Simulation summary

At the r2SCAN+rVV10 level, 2L-SbSe$_2$ shows a k$_n$ of 47.6 GPa/nm, a tangential interface stiffness (K$_t$) of 10.8 GPa/nm and a vertical distance between the layers' facing surface atoms of 2.061 Å.